We ran DFT-r2SCAN on CoTmC2 [Amm2] and found that its volume of the conventional unit cell is 91.28 Å³ and its number of atoms in the cell is 8.
When AlGaLa [P6_3/mmc] is calculated with DFT-PBEsol, the cell volume V is 142.8 Å³, the number of atoms in the cell is 6 and the volume per atom is 23.79 Å³.
When GaZn2LaMg [I-4m2] is calculated with WC, the cell volume is 202.6 Å³ and the number of atoms in the cell is 10.
We ran DFT-r2SCAN on ScZrRu2 [Fm-3m] and found that its cell volume is 268.0 Å³ and its number of atoms in the cell is 16.
When Al3Ru4Ti [I4/mmm] is calculated with r²SCAN+SOC, the conventional cell volume (Z = 2) is 217.0 Å³.
When lithium hexathiohypodiphosphate [P-3m1] is calculated with DFT-r2SCAN, the cell volume is 635.8 Å³, the number of atoms in the cell is 36 and the volume per atom is 17.66 Å³.
We ran DFT-PBEsol on Al4CuPtZr2 [Amm2] and found that its cell volume V (16 atoms) is 263.0 Å³.
When brucite (magnesium hydroxide) is calculated with SCAN, the unit cell volume is 39.30 Å³, the number of atoms in the cell is 5 and the volume per atom is 7.860 Å³.
When Al2AuAgSc2 [P3] is calculated with HISS, the cell volume V is 332.6 Å³ and the number of atoms in the cell is 18.
We ran MACE-MPA-0 (machine-learned potential) on Pd3Pt12Co [P4/mmm] and found that its unit cell volume (16 atoms) is 245.3 Å³.
We ran DFT-r2SCAN on BeB3N4 [P-43m] and found that its unit cell volume (Z = 1) is 49.68 Å³.
When VHfN2 [I4_1/amd] is calculated with SOGGA (remark: not the ground state), the unit cell volume (Z = 4) is 160.3 Å³.